Simulation summary

According to r2SCAN+rVV10, SrAgSb (P63/mmc) has a unit cell volume (6 atoms) of 168.1 Å³.